{"formula": "Ti-Au compound TiAu3", "sg": "Pmmn", "xc": "DFT (r2SCAN)", "distance between nearest gold atoms [Å]": 2.80, "nearest-neighbour bond length d(Ti–Au) [Å]": 2.81}
{"formula": "palladium nitrate", "sg": "P21/c", "case": "mobile electrons", "xc": "HSE06+SOC", "remark": "The electrons are so heavy that they may hop rather than move in bands, which the calculation assumes", "maximum PF/τ at 300 K [×10¹⁰ W/(m K² s)]": 8.7, "maximum PF/τ at 600 K [×10¹⁰ W/(m K² s)]": 8.4, "maximum PF/τ at 900 K [×10¹⁰ W/(m K² s)]": 7.1}
{"formula": "indium fluoride", "sg": "R-3c", "case": "F-site vacancy", "xc": "r²SCAN with HSE06 band edges", "ZPL energy for hole capture by the -1 charge state [eV]": 5.16, "Franck–Condon relaxation energy on hole trapping by the -1 charge state [eV]": 1.79, "mean phonon energy ħω for hole capture at q = -1 [meV]": 40, "lower bound to the Huang-Rhys S factor for hole capture at a centre in charge state -1": 45.4, "classical hole capture barrier from the configuration coordinate diagram (initial charge -1) [eV]": 1.58, "photoluminescence peak energy for radiative recombination of a valence-band hole with the defect in charge state -1 [eV]": 3.37}
{"formula": "barium calcium palladium oxide (Ba2CaPd3O6)", "sg": "Fmmm", "case": "Ba-site vacancy, lattice site 8h, frac. coords 0 0.23 0, in the growth limit where the defect forms most readily", "xc": "r²SCAN with HSE06 band edges", "remark": "further charges may be stable", "E_f(q = -1, E_F = E_VBM) [eV]": 3.60, "E_f(q = -2, E_F = E_VBM) [eV]": 4.16}
{"formula": "U-Ru-Sn compound U2Ru2Sn", "sg": "P4/mbm", "xc": "DFT (r2SCAN)", "mean interband ε″ (800–2500 nm)": 53}
{"formula": "Sr3V2S8", "sg": "R-3m", "xc": "r²SCAN shifted to the HSE06 gap", "static index of refraction (electronic only)": 2.66, "ε_∞": 7.05, "real refractive index (589 nm)": 3.43, "optical birefringence (λ → ∞)": 0.073, "Δn at 589 nm": 0.547, "energy at which direct absorption first reaches 1 per micrometre [eV]": 2.10}
{"formula": "ZrW2(110)/trigonal Si3N4(10-10) interface", "xc": "r²SCAN+rVV10", "remark": "this method failed a lab check: work of separation", "separation work [J/m²]": 4.18}
{"formula": "graftonite ferrous phosphate", "xc": "hybrid DFT (HSE06)", "ε_∞": 3.05, "refr. index": 1.75, "optical anisotropy Δn": 0.015, "normal-incidence reflectance below the band gap": 0.074, "high-frequency polarizability α_∞ [Å³ per formula unit]": 14.7, "experiment": "Fe3(PO4)2 (sarcopside, P21/c): refractive index = 1.728 (at 589 nm, middle principal value, natural mineral)"}
{"formula": "lanthanum rhodium antimonide (La2Rh5Sb2)", "sg": "P4/mmm", "xc": "DFT (r2SCAN)", "imaginary part of the dielectric constant due to interband transitions at 3 eV": 11, "imaginary part of the dielectric constant due to interband transitions at 5 eV": 8.8}
{"formula": "C21H14F2OS", "sg": "P21", "xc": "r²SCAN+rVV10", "electron effective mass m_n* (density of states) [mₑ]": 3.0, "effective conduction band density of states (300 K) [cm⁻³]": 1.3e+20, "energy separation to the next conduction band [eV]": 0.06, "effective hole mass [mₑ]": 5.0, "valence-band density-of-states effective mass [mₑ]": 5.2, "valence band effective density of states N_v at 300 K [cm⁻³]": 2.9e+20}
{"formula": "Sc2ZrRh", "sg": "P4/mmm", "xc": "DFT (r2SCAN)", "CIE L*": 78, "a*": 1, "yellowness (b*)": 3, "colour coordinate C* (CIELAB)": 3}
{"formula": "Y2ZnAl3", "sg": "Fmmm", "xc": "DFT (r2SCAN)", "CIE L*": 73, "a*": 2, "yellowness (b*)": -4, "colour coordinate C* (CIELAB)": 5}
{"formula": "K3NpO2F5", "sg": "I41/amd", "xc": "r²SCAN+U", "distance to the convex hull [meV per atom]": 0.0, "volumetric mass density [g/cc]": 4.20}
{"formula": "NaSbBr4", "sg": "C2/c", "xc": "r²SCAN+rVV10 shifted to the HSE06 gap", "static index of refraction (electronic only)": 2.13, "ε_∞": 4.52, "real refractive index (589 nm)": 2.25, "optical birefringence (λ → ∞)": 0.090, "Δn at 589 nm": 0.128, "constringence": 11}
{"formula": "cobalt aluminum tin silicide (Co2Al2SnSi)", "sg": "Imma", "xc": "MACE-MPA-0 (machine-learned potential)", "VRH shear modulus G [GPa]": 60.27, "Young's modulus (Voigt–Reuss–Hill average) [GPa]": 156.0, "Hill-averaged Poisson ratio": 0.294, "longitudinal wave speed c_L in a polycrystal [km/s]": 5.935, "polycrystalline transverse sound velocity [km/s]": 3.207, "elastic-constant Debye temperature T_D [K]": 431.7}
{"formula": "Ag2Al2Te3S (110) surface", "sg": "C2", "case": "S termination above Al, from the bulk band edges", "xc": "hybrid DFT (HSE06)", "surface ionization energy [eV]": 5.89}
{"formula": "silicon oxide phosphate", "sg": "R-3", "case": "T/K = 600", "xc": "DFT (r2SCAN)", "Λ_median of heat-carrying phonons [nm]": 37, "median group velocity v_g of the heat carriers [km/s]": 4.6, "median heat-carrier lifetime [ps]": 6.5}
{"formula": "Pt2AgAu3", "sg": "Amm2", "case": "(100) surface, slab: large", "xc": "the study of adsorption in BEEF-vdW (on RPBE's structures)", "BEEF-vdW ensemble spread in ΔE_ads(OH) [eV]": 0.18, "BEEF-vdW ensemble spread in ΔE_ads(OOH) [eV]": 0.33, "BEEF-vdW ensemble uncertainty in the adsorption energy difference between OH and OOH [eV]": 0.17}
{"formula": "Cs2SnIBrCl2", "sg": "I4mm", "case": "119Sn Mössbauer spectrum", "xc": "r²SCAN+rVV10", "tin isomer shift referenced to SnO2 or CaSnO3 [mm/s]": 4.17, "Mössbauer quadrupole splitting of tin [mm/s]": 0.34, "V_zz at the Sn nucleus [×10²¹ V/m²]": -4.09, "EFG asymmetry parameter η at the Sn site": 0.00}
{"formula": "tetragonal ZrO2(001)/tetragonal MoO2(001) interface", "xc": "r²SCAN+rVV10", "remark": "an idealized interface; this method failed its lab check", "static (relaxed-ion) inverse interfacial capacitance [m²/F]": 2.1, "relaxed-ion EOT penalty [Å]": 0.7}
{"formula": "CaFeP2O7", "sg": "P-1", "case": "T/K = 300", "xc": "r²SCAN+U", "a-axis lattice thermal conductivity of a single 100 nm grain [W/(m·K)]": 1.9, "lattice thermal conductivity κ_L of an individual 100 nm crystallite along the b axis [W/(m·K)]": 1.4, "intragranular κ_lat along the c axis (grain size 100 nm) [W/(m·K)]": 1.3}
{"formula": "Ba2WS5", "sg": "I4mm", "case": "holes", "xc": "r²SCAN+SOC", "remark": "The undoped crystal's own electrons and holes change the coefficient by 10 μV/K or more up to 10¹⁸ per cm³ at 600 K and up to 10¹⁹ at 900 K, and the second set's often at heavier doping and lower temperature too. Those values hang on the gap, and on giving electrons and holes the same relaxation time. r2SCAN usually makes a gap too narrow. HSE06 gives these bands a gap of 1.20 eV", "peak thermoelectric power factor per relaxation time at 600 K for a thermopower magnitude of 100 μV/K or more [×10¹⁰ W/(m K² s)]": 16}
{"formula": "Cs2NaRuCl6", "sg": "P-3m1", "xc": "r²SCAN+rVV10", "V_zz at the Cs nucleus [×10²¹ V/m²]": 4.39, "EFG asymmetry parameter η at the Cs site": 0.35, "Cs quadrupolar coupling constant C_Q (absolute value) [MHz]": 0.364, "highest Cs NQR frequency [MHz]": 0.077, "V_zz at the Na nucleus [×10²¹ V/m²]": -0.46, "EFG asymmetry parameter η at the Na site": 0.09}
{"formula": "strontium cadmium phosphide (Sr3Cd2P4)", "sg": "C2/m", "case": "(010) slab, film 8.6 angstroms in thickness", "xc": "hybrid DFT (HSE06)", "surface electron affinity χ [eV]": 2.62}
{"formula": "La-Pd-Pt-In compound La2PdPt3In2", "sg": "P3m1", "xc": "DFT (r2SCAN)", "lanthanum 5d density of states at the Fermi energy per eV per lanthanum atom": 0.52, "lanthanum 4f density of states at the Fermi energy per eV per lanthanum atom": 0.071, "palladium 4d density of states at the Fermi energy per eV per palladium atom": 0.14, "platinum 5d density of states at the Fermi energy per eV per platinum atom": 0.17, "indium 5s density of states at the Fermi energy per eV per indium atom": 0.052, "indium 5p density of states at the Fermi energy per eV per indium atom": 0.62}
{"formula": "lithium manganese tungsten oxide (Li4MnW3O12)", "sg": "P2", "xc": "r²SCAN+U", "absolute value of the spin moment μ_S at the Mn site (SOC included) [μ_B]": 4.13}
{"formula": "zinc-blende gallium arsenide", "sg": "F-43m", "case": "pair made of a Be atom occupying a Ga lattice site and a Zn atom occupying a Ga lattice site", "xc": "DFT (r2SCAN)", "energy of the lowest-lying structure found with net charge -2 and pair distance 5.67 Å, referenced to the closest pair [eV]": -0.08}
{"formula": "Cd5TeS4", "sg": "I-4", "xc": "HSE06+D3", "heat of formation [eV atom⁻¹]": -0.67}
{"formula": "Rh2HfGa", "sg": "Fm-3m", "xc": "DFT (r2SCAN)", "volumetric mass density [g/cc]": 12.3}
{"formula": "titanium vanadium oxide (Ti2VO6)", "sg": "Pnnm", "xc": "r²SCAN+U", "square root of the per-axis mean-square displacement (MSD) of Ti at 298 K [Å]": 0.070, "square root of the per-axis mean-square displacement (MSD) of V at 298 K [Å]": 0.075, "square root of the per-axis mean-square displacement (MSD) of O at 298 K [Å]": 0.073}
{"formula": "ZrTiC", "sg": "C2/m", "xc": "PBEsol+DMFT at 600 K with a fixed double counting, paramagnetic", "calculated paramagnetic-phase band gap from dynamical mean-field theory [eV]": 0.0, "DMFT quasiparticle mass enhancement m*/m_b": 1.10, "DMFT Sommerfeld coefficient C_el/T per formula unit [mJ/(mol K²)]": 5.1, "maximum root-mean-square z component of the instantaneous local moment in DMFT [μ_B]": 1.56, "max. long-lived local moment m_z (DMFT, PM phase) [μ_B]": 0.10}
{"formula": "scandium indium iodide (ScIn2I5)", "sg": "Cm", "xc": "r²SCAN+rVV10", "V_zz at the Sc nucleus [×10²¹ V/m²]": 3.08, "EFG asymmetry parameter η at the Sc site": 0.37, "Sc quadrupolar coupling constant C_Q (absolute value) [MHz]": 16.4, "highest Sc NQR frequency [MHz]": 3.47, "V_zz at the In nucleus [×10²¹ V/m²]": 4.27, "EFG asymmetry parameter η at the In site": 0.90}